With r2SCAN, we obtain for Li2EuSiO4 (P3_121, no. 152) a spin splitting between the valence band edges of 4.78 eV and an E_CBM(opposite spin) − E_CBM of 0.41 eV. Calculations on LiVO2 (C2/m) with r2SCAN+U yield an upper limit of the phonon spectrum of 677 1/cm, a highest Γ-point LO phonon wavenumber of 677 1/cm, a mean phonon frequency of 374 1/cm, a Debye temperature from the mean phonon frequency of 718 K, a maximum phonon gap of 0 1/cm and a zero-point energy (ZPE) of 69.6 meV per atom. Calculations on ScMg3 (P4/mmm, no. 123) with r2SCAN yield a site-resolved magnetic moment (Sc) of 0.41 μ_B. With r2SCAN, we obtain for CaMg30HfO32 (P4/mmm, no. 123) a Ca 3d PDOS at E_F (states/eV/Ca atom) of 0.16, a Hf 5d PDOS at E_F (states/eV/Hf atom) of 2.41 and an O 2p PDOS at E_F (states/eV/O atom) of 0.016.